Simulation summary

DFT-r2SCAN predicts that monoclinic HfCo₄Zn₈ (space group C2/m, No. 12) has a D(E) averaged from about 0.4 eV below to about 0.4 eV above EF of 0.467 states/eV per atom, a DOS spin polarization near EF of -16.15 % and a max. atomic spin moment ms of 1.528 Bohr magnetons.
DFT-r2SCAN gives tetragonal KEuCu₂F₈ (space group I422, No. 97) a magnetic moment per atom of 0.7 μB per atom.